First-principles data

We ran r2SCAN+U on MoP2O7 in P21/c and found that its effective valence band density of states (300 K) is 5.2e+20 per cm³, its separation of the two highest valence bands in the VBM spin channel is 0.00 eV and its absolute energy difference between the majority- and minority-spin VBMs is 1.46 eV.

When Na3UI2Br6 in C2/m is calculated with r2SCAN+U, the effective valence band density of states (300 K) is 1.4e+21 per cm³, the separation of the two highest valence bands in the VBM spin channel is 0.00 eV and the absolute energy difference between the majority- and minority-spin VBMs is 0.00 eV.

When Ag2Ni3F8 in C2/m is calculated with r2SCAN+U, the effective valence band density of states (300 K) is 6.3e+20 per cm³, the separation of the two highest valence bands in the VBM spin channel is 0.00 eV and the absolute energy difference between the majority- and minority-spin VBMs is 0.07 eV.

We ran r2SCAN+rVV10 on MoP2O8 in P21212 and found that its effective valence band density of states (300 K) is 2.3e+21 per cm³ and its energy spacing of the two uppermost valence bands is 0.00 eV.

When CaFeAmO4 in Cmc21 is calculated with r2SCAN+U, the effective valence band density of states (300 K) is 3.1e+20 per cm³, the separation of the two highest valence bands in the VBM spin channel is 0.00 eV and the absolute energy difference between the majority- and minority-spin VBMs is 0.91 eV.

We ran r2SCAN+U on SrCo(SeO4)2 in R-3 and found that its effective valence band density of states (300 K) is 7e+20 per cm³, its separation of the two highest valence bands in the VBM spin channel is 0.09 eV and its absolute energy difference between the majority- and minority-spin VBMs is 0.32 eV.

When KNa2MnBr6 in P1 is calculated with r2SCAN+U+rVV10, the effective valence band density of states (300 K) is 6.5e+20 per cm³, the separation of the two highest valence bands in the VBM spin channel is 0.21 eV and the absolute energy difference between the majority- and minority-spin VBMs is 0.23 eV.

We ran r2SCAN+rVV10 on Li2CaPuCl8 in P-1 and found that its effective valence band density of states (300 K) is 2.5e+20 per cm³, its separation of the two highest valence bands in the VBM spin channel is 0.09 eV and its absolute energy difference between the majority- and minority-spin VBMs is 0.29 eV.

When GdBrF2 in R-3m is calculated with r2SCAN+rVV10, the effective valence band density of states (300 K) is 1.7e+20 per cm³, the separation of the two highest valence bands in the VBM spin channel is 0.00 eV and the absolute energy difference between the majority- and minority-spin VBMs is 0.04 eV.

When LaU2O7 in P21/m is calculated with r2SCAN+U, the effective valence band density of states (300 K) is 1.1e+20 per cm³, the separation of the two highest valence bands in the VBM spin channel is 0.03 eV and the absolute energy difference between the majority- and minority-spin VBMs is 1.30 eV.

We ran r2SCAN+rVV10 on TlGdP2S6 in P21 and found that its effective valence band density of states (300 K) is 5.2e+19 per cm³, its separation of the two highest valence bands in the VBM spin channel is 0.16 eV and its absolute energy difference between the majority- and minority-spin VBMs is 0.02 eV.

When SrV3O9 in C2221 is calculated with r2SCAN, the effective valence band density of states (300 K) is 2.5e+20 per cm³, the separation of the two highest valence bands in the VBM spin channel is 0.00 eV and the absolute energy difference between the majority- and minority-spin VBMs is 0.08 eV.